Computed values

Compound & Symmetry & Functional & Remark & Result \\
\hline
B4CN4 & P-3m1 & r2SCAN+rVV10 & - & magnetic moment 0.00 μB per formula unit \\
CrSiZr & Pnma & DFT-r2SCAN & - & magnetic moment 0.00 μB/formula unit \\
C2GeTi3 MAX phase & - & r2SCANh & - & total magnetic moment 0.21 μB/formula unit \\
Ba2CuO6W & I4/mmm & DFT-r2SCAN & - & net moment per formula unit 0.00 μB \\
Au2BaMn & P4/mmm & DFT-PBEsol & another spin order may be lower & magnetic moment 4.20 μB/formula unit \\
As4CdGa2Si & I-42m & DFT-r2SCAN & - & magnetic moment per formula unit 0.00 μB \\
Ni5Rh3 & I-4m2 & DFT-r2SCAN & - & total spin moment per formula unit 7.55 μB \\
CuInMn2 & F-43m & DFT-PBEsol & - & magnetic moment 0.27 μB per formula unit \\
AlCu42Ni8Pa14 & P-6 & DFT-r2SCAN & - & total spin moment per formula unit 0.00 μB \\
BiCa2H2 & I4/mmm & DFT-r2SCAN & - & magnetic moment 0.00 μB/formula unit \\
AsCoKO4 & P63 & r2SCAN+U & - & net moment per formula unit 0.00 μB \\
TiOCl & Pmmn & r2SCAN+D4 & in its own antiferromagnetic order & net moment 0.00 μB/formula unit \\
As2F9K3 & P321 & r2SCAN+rVV10 & - & total magnetic moment 0.00 μB per formula unit \\
HoCoC & P42/mmc & rMS-RPBEl & other calculations of this phase find no net moment & total magnetization 4.63 μB per formula unit \\
Ca10O25P6 & P-6 & DFT-r2SCAN & - & net moment 0.00 μB/formula unit \\
Co2FeNi & Cmmm & DFT-PBEsol & another spin order may be lower & magnetic moment 6.62 μB/formula unit \\
Na2Hf3O6(O2) & C2/m & DFT-HSE06 & - & total spin moment 0.00 μB per formula unit \\
TmCoBr & P-3m1 & r2SCAN+rVV10 & 4f moments left out; the magnetic order is undecided & total magnetic moment per formula unit 1.09 μ_B \\
GeHgLi2Se4 & Pmn21 & r2SCAN+rVV10 & - & total magnetic moment per formula unit 0.00 μB \\
InPPd5 & P4/mmm & DFT-r2SCAN & - & magnetic moment 0.00 μB per formula unit \\
MnNTi & I-4m2 & DFT-PBE & another spin order may be lower & magnetic moment 2.52 μB per formula unit \\
Sc5Sn & Cmmm & DFT-r2SCAN & - & net moment 2.84 μB/formula unit \\
NbNiPt & Pma2 & HISS & another spin order may be lower & total magnetic moment per formula unit 1.33 μB \\
CdMnSe2 & I41/amd & DFT-PBE & - & net moment 0.00 μB/formula unit \\